rhombohedral Al4C3 in R-3m was studied in DD-r2SCANH, where its calculated band gap equals 2.42 eV. In the lab, it shows a band gap of 3.0 eV (approximate value).
Within DFT (r2SCAN), Y3Mg3CuAg2 in P-62m is found to have a bulk modulus of 62 GPa.
Within HSE06 with spin–orbit coupling, electron transport in Sc2Rh5GeB2 in P4/mbm is found to have a Seebeck coefficient at 900 K (doping 1e+18 per cm³) of -28 μV/K, a Seebeck coefficient at 900 K (doping 1e+19 per cm³) of -28 μV/K, a Seebeck coefficient at 900 K (doping 1e+20 per cm³) of -28 μV/K and a Seebeck coefficient at 900 K (doping 1e+21 per cm³) of -27 μV/K.
Within r2SCAN+U, NpMoO4 in Cmmm is found to have a sizes of spin moments (with spin-orbit coupling, Np) of 1.88 μB, a sizes of spin moments (with spin-orbit coupling, Mo) of 1.68 μB and a net spin moment (with spin-orbit coupling) of 4.88 μB per formula unit.
Within DFT (r2SCAN), ScCuSi in P63mc is found to have an interband ε2 (0.5 eV) of 1.3, an interband ε2 (0.75 eV) of 9.4, an interband ε2 (1 eV) of 19, an interband ε2 (1.25 eV) of 16, an interband ε2 (1.5 eV) of 15 and an interband ε2 (2 eV) of 38.
AgBi(SeO4)2 in I-4 was studied in DFT (r2SCAN), where its field gradient Vzz (Ag) equals 0.97 ×10²¹ V/m², its field gradient's asymmetry (Ag) equals 0.00, its field gradient Vzz (Bi) equals 5.71 ×10²¹ V/m², its field gradient's asymmetry (Bi) equals 0.00, its quadrupole coupling size (Bi) equals 58.2 MHz and its highest NQR line (Bi) equals 9.71 MHz.
Sb vacancy in Bi2CuSbO6 in P21/c was studied in r2SCAN with HSE06 band edges (remark: further charges may be stable), where its transition level above valence band (-4/-5) equals 1.54 eV and its transition level below conduction band (-4/-5) equals 1.34 eV.
Within DFT (LDA), ScTaO4 in I-4m2 is found to have an elastic constant C13 of 132.0 GPa, an elastic constant C33 of 196.8 GPa, an elastic constant C44 of 31.34 GPa, a Poisson's ratio (Hill average) of 0.363, a longitudinal speed of sound in a polycrystal of 6.484 km/s and a transverse speed of sound in a polycrystal of 3.005 km/s.